Computed values

Compound; Symmetry; Theory; Result
Ga3Pt4LaSr2; P-4m2; DFT-r2SCAN; maximum ρλ over the transport axes 37.4 ×10⁻¹⁶ Ω m²
HfNiIr2; P4/mmm; DFT-r2SCAN; maximum ρλ over the transport axes 12.7 ×10⁻¹⁶ Ω m²
Mn5Ge2; Ibam; DFT-r2SCAN; "maximum ρλ over the transport axes 31.6 ×10⁻¹⁶ Ω m²; transport spin polarization -42 %"
PtCu2AuZn4; Pmm2; DFT-r2SCAN; maximum ρλ over the transport axes 12.6 ×10⁻¹⁶ Ω m²